* Ca3Hf2NbN6 (C2/m): r²SCAN interband ε2 (0.5 eV) 3.2, interband ε2 (0.75 eV) 1.2, interband ε2 (1 eV) 0.66, interband ε2 (1.25 eV) 0.19, interband ε2 (1.5 eV) 0.06, interband ε2 (2 eV) 0.20
* Zr3AuAl3Si2 (P-62m): r²SCAN interband ε2 (3 eV) 18, interband ε2 (5 eV) 12
* Hf4ZnC2Sb (P-6m2): r²SCAN interband ε2 (3 eV) 9.3, interband ε2 (5 eV) 9.5
* Y2B3C2 (Cmmm): r²SCAN interband ε2 (3 eV) 7.1, interband ε2 (5 eV) 5.8
* SrRh2Ga2 (Fddd): r²SCAN interband ε2 (0.5 eV) 80, interband ε2 (0.75 eV) 46, interband ε2 (1 eV) 27, interband ε2 (1.25 eV) 24, interband ε2 (1.5 eV) 27, interband ε2 (2 eV) 16
* CaMnFeP2 (I-4m2): r²SCAN interband ε2 (0.5 eV) 22, interband ε2 (0.75 eV) 18, interband ε2 (1 eV) 18, interband ε2 (1.25 eV) 16, interband ε2 (1.5 eV) 17, interband ε2 (2 eV) 18
* Zr5Al2Te2 (Cmce): r²SCAN interband ε2 (3 eV) 11, interband ε2 (5 eV) 8.9
* C15b ZrNi5: r²SCAN interband ε2 (3 eV) 14, interband ε2 (5 eV) 9.0